DFT results

When As2CCa5 [Pmc21] is calculated with r2SCAN+rVV10, the magnetic moment is 0.00 μB/formula unit. When Li9CuIn4F24 [R-3] is calculated with HSE06+D3, the magnetic moment per formula unit is 0.00 μB. We ran r²SCAN on Co8Sn [I4/mmm] and found that its total spin moment is 14.19 μB/formula unit. When rhodochrosite (manganese carbonate) is calculated with PBEsol+U (remark: not the ground state), the total magnetic moment is 5.0 μB per formula unit. We ran r²SCAN on Co3In9Sc2 [Cmcm] and found that its magnetic moment per formula unit is 0.30 μB. We ran r²SCAN on Cr3NiS6 [R-3] and found that its net moment is 6.4 μB/formula unit. When AuGa3Sm [I4mm] is calculated with r²SCAN (remark: 4f moments left out), the net moment is 0.00 μB/formula unit. When In2Te [P-3m1] is calculated with r2SCAN+rVV10, the net magnetisation per formula unit is 0.00 μB. When K2MnS2 [Ibam] is calculated with r²SCAN (remark: other calculations of this phase find no net moment), the total magnetic moment per formula unit is 5.0 μB. When InO3Sc [R-3] is calculated with r2SCANh, the net magnetic moment is 0.00 μB per formula unit. We ran HSE06 on Ca2O10TlV3 [P21/m] and found that its magnetic moment per formula unit is 0.00 μB. We ran r2SCAN+rVV10 on Bi16Ca16Mg7Ti [P1] (remark: the magnetic order is undecided) and found that its net magnetisation per formula unit is 2.0 μB.